Calculated properties

rock-salt germanium(II) sulfide | DFT-PBE | unit cell volume (8 atoms): 161.4 Å³ | volume per atom: 20.17 Å³
TiTaGe2Si2 (F222) | PET-MAD-S 1.6 (machine-learned potential) | unit cell volume: 359.8 Å³ | number of atoms in the cell: 24
Mg3Rh5Si6 (Pmmn) | DFT-r2SCAN | unit cell volume (Z = 2): 417.8 Å³
Y-Rh-Bi compound Y6Rh2Bi (Immm) | DFT-r2SCAN | unit cell volume: 970.6 Å³ | number of atoms in the cell: 36